compound; space group; functional; result
TaMo3; Immm; EAM (force field); "unit cell volume 128.9 Å³; number of formula units Z 2"
RbTl2Cr3O12; C2/m; r2SCAN meta-GGA; "volume of the conventional unit cell (72 atoms) 1234 Å³; volume per atom 17.14 Å³"
Pd3Ga4Sn3; Im-3m; r2SCAN+rVV10; "unit cell volume 758.0 Å³; number of formula units Z 4"
scheelite-type SrMoO4; I41/a; r2SCAN+rVV10; "unit cell volume (Z = 4) 344.9 Å³; volume per atom 14.37 Å³"
Ba2AuN; R-3m; MACE-MPA-0 (machine-learned potential); "unit cell volume (hexagonal axes) 348.0 Å³; number of formula units Z 3"
Ba2TiSnO6; Amm2; SevenNet-l3i5+D3(BJ) (machine-learned potential); "conventional cell volume 276.4 Å³; number of atoms in the cell 20"
TaGe2; Fddd; DFT (PBEsol); unit cell volume (24 atoms) 382.6 Å³
Cd2Ta(BO3)3; C2/c; r2SCAN+rVV10; cell volume (60 atoms) 640.2 Å³
Mg4S2SeTe; Cm; r2SCAN meta-GGA; volume of the unit cell (16 atoms) 417.2 Å³
Hf3Rh2PdAl3; P-62m; MS-B86bl; "cell volume (9 atoms) 152.5 Å³; volume per atom 16.94 Å³"
C12H16Cl2AuN4O8; P-1; DFT-LDA; volume of the conventional unit cell (43 atoms) 385.3 Å³
MgCd2Hg2Se5; I-4m2; r2SCAN meta-GGA; "unit cell volume 571.8 Å³; number of atoms in the cell 20"
CuSe; F-43m; SevenNet-l3i5 (machine-learned potential); conventional cell volume (8 atoms) 165.2 Å³
SrMnSi; P4/nmm; r2SCAN+rVV10; "cell volume (6 atoms) 138.8 Å³; volume per atom 23.13 Å³"
SiGeSe4O12; P-1; optPBE-vdW; "volume of the conventional unit cell 249.6 Å³; number of atoms in the cell 18"
B1 InN; -; DFT (PBEsol); "volume of the unit cell 99.96 Å³; number of formula units Z 4"